Crystal & Space group & Case & Theory & Result \\
\hline
trigonal NaCuMnTe$_{2}$ & P3m1 & - & vdW-DF-C09 & highest spin moment of any atom 4.387 μB \\
orthorhombic Rb$_{2}$FeSe$_{2}$ & Ibam & - & HLE16 & highest spin moment of any atom 3.371 μB \\
MgMn2F6 & R-3 & - & PBEsol+U+SOC & highest spin moment of any atom 4.706 μB; largest orbital moment magnitude on any atom 0.002 μB \\
tetragonal CaMo$_{2}$O$_{4}$ & I4$_{1}$/amd & ε_[100] = +3.6%, uniaxial & DFT (LDA) & highest spin moment of any atom 1.426 μB \\